Calculated properties

Compound, Symmetry, Method, Result
Y2VCo16, R3m, DFT-r2SCAN, n(Y 4d) per atom summed over filled states 2.4; normalized first moment of the occupied Y 4d projected density of states about EF -2.76 eV; n(V 3d) per atom summed over filled states 3.9; normalized first moment of the occupied V 3d projected density of states about EF -2.57 eV; n(Co 3d) per atom summed over filled states 7.8; normalized first moment of the occupied Co 3d projected density of states about EF -2.85 eV
Ti2BiS, R-3m, DFT-r2SCAN, volume-specific absorption cross-section σ_abs/V of a small sphere in H₂O (400–700 nm) 14 μm²/μm³; volume-specific absorption cross-section σ_abs/V of a small sphere in H₂O (700–1350 nm) 4.4 μm²/μm³
Cu6GeWSe8, P63mc, DFT-r2SCAN, effective mass of electrons 0.19 m0
HI3(201), P21/c, r²SCAN+rVV10, surface formation energy 0.12 J/m^2
Hg3InAsSCl4, P63mc, r²SCAN+rVV10, E above hull 6 meV per atom; cohesive energy Ec 2.43 eV atom⁻¹; density 5.81 g/cc; DFT+SOC formation energy -0.804 eV atom⁻¹
CoFe3Hf2, R-3m, DFT-r2SCAN, net magnetization 1.19 μB/atom
TiMgF5, C2/c, r²SCAN+U, E above hull 41 meV per atom; density 3.14 g/cc
C8H7N3O4, P-1, r²SCAN+rVV10 shifted to the HSE06 gap, refractive index at 589 nm in a direction 41° from the b axis 1.47; principal refractive index at 589 nm (axis inclined 45° to c) 2.01; refractive index at 589 nm for light polarized at 38° to a 2.04